Simulation summary

r²SCAN predicts that monoclinic Ag$_5$Br$_2$F$_3$ [C2/m, #12] has a distance to the next valence band of 0.08 eV.

r²SCAN predicts that monoclinic Bi(SO$_3$)F [P2$_1$/m, #11] has a distance to the next valence band of 0.00 eV.

r²SCAN gives tetragonal ordered In$_{2.5}$Ga$_{0.5}$F$_4$ [I$\bar{4}$, #82] a distance to the next valence band of 0.00 eV.